CuNiF4 (space group #14) / r2SCAN+U / constant-volume heat capacity at 50 K 19.8 J/(mol K) / constant-volume heat capacity at 100 K 58.8 J/(mol K) / constant-volume heat capacity at 200 K 106.8 J/(mol K) / constant-volume heat capacity at 298 K 126.6 J/(mol K) / constant-volume heat capacity at 600 K 142.8 J/(mol K) / constant-volume heat capacity at 1000 K 147.0 J/(mol K)
Ti3TaC4 (space group #221) / r²SCAN / constant-volume heat capacity at 50 K 10.4 J/(mol K) / constant-volume heat capacity at 100 K 41.6 J/(mol K) / constant-volume heat capacity at 200 K 100.8 J/(mol K) / constant-volume heat capacity at 298 K 139.2 J/(mol K) / constant-volume heat capacity at 600 K 180.0 J/(mol K) / constant-volume heat capacity at 1000 K 192.0 J/(mol K)
EuGa2As2O7 (space group #155) / r²SCAN / constant-volume heat capacity at 50 K 62 J/(mol K) / constant-volume heat capacity at 100 K 121 J/(mol K) / constant-volume heat capacity at 200 K 190 J/(mol K) / constant-volume heat capacity at 298 K 230 J/(mol K) / constant-volume heat capacity at 600 K 276 J/(mol K) / constant-volume heat capacity at 1000 K 290 J/(mol K)
GePO3F (space group P21/c) / r2SCAN+rVV10 / constant-volume heat capacity at 50 K 23.4 J/(mol K) / constant-volume heat capacity at 100 K 49.2 J/(mol K) / constant-volume heat capacity at 200 K 82.8 J/(mol K) / constant-volume heat capacity at 298 K 102.6 J/(mol K) / constant-volume heat capacity at 600 K 130.8 J/(mol K) / constant-volume heat capacity at 1000 K 142.2 J/(mol K)
Er2Be2GeO7 (space group #113) / r²SCAN / constant-volume heat capacity at 50 K 29 J/(mol K) / constant-volume heat capacity at 100 K 78 J/(mol K) / constant-volume heat capacity at 200 K 154 J/(mol K) / constant-volume heat capacity at 298 K 203 J/(mol K) / constant-volume heat capacity at 600 K 265 J/(mol K) / constant-volume heat capacity at 1000 K 286 J/(mol K)
Sr2GaGeN (space group #11) / r²SCAN / constant-volume heat capacity at 50 K 39.0 J/(mol K) / constant-volume heat capacity at 100 K 78.0 J/(mol K) / constant-volume heat capacity at 200 K 105.5 J/(mol K) / constant-volume heat capacity at 298 K 114.0 J/(mol K) / constant-volume heat capacity at 600 K 121.5 J/(mol K) / constant-volume heat capacity at 1000 K 123.5 J/(mol K)
ScGaAl2O6 (space group C2/c) / r²SCAN / constant-volume heat capacity at 50 K 13 J/(mol K) / constant-volume heat capacity at 100 K 53 J/(mol K) / constant-volume heat capacity at 200 K 126 J/(mol K) / constant-volume heat capacity at 298 K 172 J/(mol K) / constant-volume heat capacity at 600 K 224 J/(mol K) / constant-volume heat capacity at 1000 K 240 J/(mol K)
Hf2ZrGeO8 (space group I-42m) / r²SCAN / constant-volume heat capacity at 50 K 31 J/(mol K) / constant-volume heat capacity at 100 K 86 J/(mol K) / constant-volume heat capacity at 200 K 170 J/(mol K) / constant-volume heat capacity at 298 K 220 J/(mol K) / constant-volume heat capacity at 600 K 274 J/(mol K) / constant-volume heat capacity at 1000 K 289 J/(mol K)
CuGeAsS (space group R3m) / r²SCAN / constant-volume heat capacity at 50 K 27.2 J/(mol K) / constant-volume heat capacity at 100 K 56.8 J/(mol K) / constant-volume heat capacity at 200 K 83.2 J/(mol K) / constant-volume heat capacity at 298 K 91.6 J/(mol K) / constant-volume heat capacity at 600 K 97.6 J/(mol K) / constant-volume heat capacity at 1000 K 98.8 J/(mol K)
EuPdP (space group P63/mmc) / r²SCAN / constant-volume heat capacity at 50 K 29.4 J/(mol K) / constant-volume heat capacity at 100 K 51.6 J/(mol K) / constant-volume heat capacity at 200 K 66.3 J/(mol K) / constant-volume heat capacity at 298 K 70.8 J/(mol K) / constant-volume heat capacity at 600 K 73.8 J/(mol K) / constant-volume heat capacity at 1000 K 74.4 J/(mol K)
GaAlBi2 (space group R3m) / r2SCAN+rVV10 / constant-volume heat capacity at 50 K 43.2 J/(mol K) / constant-volume heat capacity at 100 K 68.8 J/(mol K) / constant-volume heat capacity at 200 K 88.8 J/(mol K) / constant-volume heat capacity at 298 K 94.4 J/(mol K) / constant-volume heat capacity at 600 K 98.4 J/(mol K) / constant-volume heat capacity at 1000 K 99.2 J/(mol K)
CaAgTeF (space group #129) / r²SCAN / constant-volume heat capacity at 50 K 39.2 J/(mol K) / constant-volume heat capacity at 100 K 70.0 J/(mol K) / constant-volume heat capacity at 200 K 89.6 J/(mol K) / constant-volume heat capacity at 298 K 94.8 J/(mol K) / constant-volume heat capacity at 600 K 98.4 J/(mol K) / constant-volume heat capacity at 1000 K 99.2 J/(mol K)
Rb3Ru2Cl9 (space group #194) / r2SCAN+rVV10 / constant-volume heat capacity at 50 K 126 J/(mol K) / constant-volume heat capacity at 100 K 224 J/(mol K) / constant-volume heat capacity at 200 K 302 J/(mol K) / constant-volume heat capacity at 298 K 326 J/(mol K) / constant-volume heat capacity at 600 K 343 J/(mol K) / constant-volume heat capacity at 1000 K 347 J/(mol K)
Li2In2SiS6 (space group #9) / r²SCAN / constant-volume heat capacity at 50 K 63 J/(mol K) / constant-volume heat capacity at 100 K 131 J/(mol K) / constant-volume heat capacity at 200 K 210 J/(mol K) / constant-volume heat capacity at 298 K 240 J/(mol K) / constant-volume heat capacity at 600 K 265 J/(mol K) / constant-volume heat capacity at 1000 K 271 J/(mol K)
copper chromium disulfide (CuCrS2) (space group #160) / r²SCAN / constant-volume heat capacity at 50 K 20.4 J/(mol K) / constant-volume heat capacity at 100 K 48.8 J/(mol K) / constant-volume heat capacity at 200 K 79.2 J/(mol K) / constant-volume heat capacity at 298 K 89.2 J/(mol K) / constant-volume heat capacity at 600 K 97.2 J/(mol K) / constant-volume heat capacity at 1000 K 98.8 J/(mol K)
Na2BeGeO4 (space group #14) / r²SCAN / constant-volume heat capacity at 50 K 18.4 J/(mol K) / constant-volume heat capacity at 100 K 59.2 J/(mol K) / constant-volume heat capacity at 200 K 112.8 J/(mol K) / constant-volume heat capacity at 298 K 143.2 J/(mol K) / constant-volume heat capacity at 600 K 180.0 J/(mol K) / constant-volume heat capacity at 1000 K 192.0 J/(mol K)
CaMoO3 (space group #14) / r2SCAN+U / constant-volume heat capacity at 50 K 10.5 J/(mol K) / constant-volume heat capacity at 100 K 39.0 J/(mol K) / constant-volume heat capacity at 200 K 79.0 J/(mol K) / constant-volume heat capacity at 298 K 98.0 J/(mol K) / constant-volume heat capacity at 600 K 116.5 J/(mol K) / constant-volume heat capacity at 1000 K 121.5 J/(mol K)
CuNiInF6 (space group #163) / r2SCAN+U / constant-volume heat capacity at 50 K 47.7 J/(mol K) / constant-volume heat capacity at 100 K 103.5 J/(mol K) / constant-volume heat capacity at 200 K 170.1 J/(mol K) / constant-volume heat capacity at 298 K 196.2 J/(mol K) / constant-volume heat capacity at 600 K 216.9 J/(mol K) / constant-volume heat capacity at 1000 K 221.4 J/(mol K)
Sr3P4 (space group #43) / r2SCAN+rVV10 / constant-volume heat capacity at 50 K 46.9 J/(mol K) / constant-volume heat capacity at 100 K 103.6 J/(mol K) / constant-volume heat capacity at 200 K 147.7 J/(mol K) / constant-volume heat capacity at 298 K 161.0 J/(mol K) / constant-volume heat capacity at 600 K 170.8 J/(mol K) / constant-volume heat capacity at 1000 K 173.6 J/(mol K)
CaCu3Fe2Sb2O12 (space group Pn-3) / r2SCAN+U / constant-volume heat capacity at 50 K 42 J/(mol K) / constant-volume heat capacity at 100 K 148 J/(mol K) / constant-volume heat capacity at 200 K 300 J/(mol K) / constant-volume heat capacity at 298 K 382 J/(mol K) / constant-volume heat capacity at 600 K 464 J/(mol K) / constant-volume heat capacity at 1000 K 486 J/(mol K)
ScVO3 (space group #148) / r2SCAN+U / constant-volume heat capacity at 50 K 6.0 J/(mol K) / constant-volume heat capacity at 100 K 29.5 J/(mol K) / constant-volume heat capacity at 200 K 73.0 J/(mol K) / constant-volume heat capacity at 298 K 95.0 J/(mol K) / constant-volume heat capacity at 600 K 116.0 J/(mol K) / constant-volume heat capacity at 1000 K 121.5 J/(mol K)
β-lithium orthotantalate (Li3TaO4) (space group #15) / r²SCAN / constant-volume heat capacity at 50 K 13.6 J/(mol K) / constant-volume heat capacity at 100 K 49.6 J/(mol K) / constant-volume heat capacity at 200 K 115.2 J/(mol K) / constant-volume heat capacity at 298 K 149.6 J/(mol K) / constant-volume heat capacity at 600 K 184.0 J/(mol K) / constant-volume heat capacity at 1000 K 193.6 J/(mol K)
Ba3LaBiS6 (space group R-3c) / r2SCAN+rVV10 / constant-volume heat capacity at 50 K 106 J/(mol K) / constant-volume heat capacity at 100 K 192 J/(mol K) / constant-volume heat capacity at 200 K 248 J/(mol K) / constant-volume heat capacity at 298 K 262 J/(mol K) / constant-volume heat capacity at 600 K 271 J/(mol K) / constant-volume heat capacity at 1000 K 273 J/(mol K)
Sr2MnTaO6 (space group #14) / r2SCAN+U / constant-volume heat capacity at 50 K 39 J/(mol K) / constant-volume heat capacity at 100 K 96 J/(mol K) / constant-volume heat capacity at 200 K 167 J/(mol K) / constant-volume heat capacity at 298 K 200 J/(mol K) / constant-volume heat capacity at 600 K 234 J/(mol K) / constant-volume heat capacity at 1000 K 244 J/(mol K)
ordered CuIn0.5Ga0.5Se2 (space group #121) / r²SCAN / constant-volume heat capacity at 50 K 36.4 J/(mol K) / constant-volume heat capacity at 100 K 68.8 J/(mol K) / constant-volume heat capacity at 200 K 90.0 J/(mol K) / constant-volume heat capacity at 298 K 95.2 J/(mol K) / constant-volume heat capacity at 600 K 98.4 J/(mol K) / constant-volume heat capacity at 1000 K 99.2 J/(mol K)
NiGeTeO6 (space group #163) / r2SCAN+U / constant-volume heat capacity at 50 K 16.2 J/(mol K) / constant-volume heat capacity at 100 K 52.2 J/(mol K) / constant-volume heat capacity at 200 K 117.0 J/(mol K) / constant-volume heat capacity at 298 K 157.5 J/(mol K) / constant-volume heat capacity at 600 K 203.4 J/(mol K) / constant-volume heat capacity at 1000 K 216.0 J/(mol K)
NbFe6Ge6 (space group #191) / r²SCAN / constant-volume heat capacity at 50 K 61 J/(mol K) / constant-volume heat capacity at 100 K 181 J/(mol K) / constant-volume heat capacity at 200 K 274 J/(mol K) / constant-volume heat capacity at 298 K 300 J/(mol K) / constant-volume heat capacity at 600 K 318 J/(mol K) / constant-volume heat capacity at 1000 K 322 J/(mol K)
parsonsite (Pb2UO2(PO4)2) / r²SCAN / constant-volume heat capacity at 50 K 75 J/(mol K) / constant-volume heat capacity at 100 K 142 J/(mol K) / constant-volume heat capacity at 200 K 219 J/(mol K) / constant-volume heat capacity at 298 K 266 J/(mol K) / constant-volume heat capacity at 600 K 333 J/(mol K) / constant-volume heat capacity at 1000 K 357 J/(mol K)
ferric sulfate (Fe2(SO4)3) (space group #148) / r2SCAN+U / constant-volume heat capacity at 50 K 46 J/(mol K) / constant-volume heat capacity at 100 K 117 J/(mol K) / constant-volume heat capacity at 200 K 211 J/(mol K) / constant-volume heat capacity at 298 K 270 J/(mol K) / constant-volume heat capacity at 600 K 360 J/(mol K) / constant-volume heat capacity at 1000 K 398 J/(mol K); vs experimental value: heat capacity = 265 J/(mol K) (298.15 K)
SnICl (space group #62) / r2SCAN+rVV10 / constant-volume heat capacity at 50 K 42.0 J/(mol K) / constant-volume heat capacity at 100 K 61.5 J/(mol K) / constant-volume heat capacity at 200 K 70.8 J/(mol K) / constant-volume heat capacity at 298 K 72.9 J/(mol K) / constant-volume heat capacity at 600 K 74.4 J/(mol K) / constant-volume heat capacity at 1000 K 74.7 J/(mol K)
Mg2ZnSb2 (space group #156) / r²SCAN / constant-volume heat capacity at 50 K 51.5 J/(mol K) / constant-volume heat capacity at 100 K 90.0 J/(mol K) / constant-volume heat capacity at 200 K 113.5 J/(mol K) / constant-volume heat capacity at 298 K 119.5 J/(mol K) / constant-volume heat capacity at 600 K 123.5 J/(mol K) / constant-volume heat capacity at 1000 K 124.0 J/(mol K)
AmI2 (space group P21/c) / r2SCAN+rVV10 / constant-volume heat capacity at 50 K 53.1 J/(mol K) / constant-volume heat capacity at 100 K 68.1 J/(mol K) / constant-volume heat capacity at 200 K 72.9 J/(mol K) / constant-volume heat capacity at 298 K 74.1 J/(mol K) / constant-volume heat capacity at 600 K 74.7 J/(mol K) / constant-volume heat capacity at 1000 K 74.7 J/(mol K)